Computed values

PET-OMAD-S (machine-learned potential) run on Zn4S3Se (space group P3m1) finished: volume of the unit cell = 159.9 Å³, number of atoms in the cell = 8
r2SCAN run on Li4Ti4Pt4AlGa3 (space group I4mm, #107) finished: volume of the unit cell (32 atoms) = 481.7 Å³
PET-OMAD-S (machine-learned potential) run on rocksalt aluminum arsenide finished: volume of the unit cell = 144.1 Å³, number of formula units Z = 4, volume per atom = 18.01 Å³
PBEsol run on Hf5ZrN6 (space group P-6m2, #187) finished: volume of the unit cell = 138.1 Å³, number of atoms in the cell = 12
r2SCAN run on Tl2Ba2Bi2Mg11F34 (space group P-1, #2) finished: volume of the unit cell (51 atoms) = 661.0 Å³
r²SCAN+rVV10 run on LiW2O4I2Br3 (space group C2/c, #15) finished: volume of the unit cell = 1129 Å³, number of formula units Z = 4
r2SCAN run on Ta2Sn (space group Cmcm, #63) finished: volume of the unit cell (Z = 4) = 226.2 Å³
r2SCAN run on EuOsB4 (space group Cmmm) finished: volume of the unit cell (Z = 4) = 252.0 Å³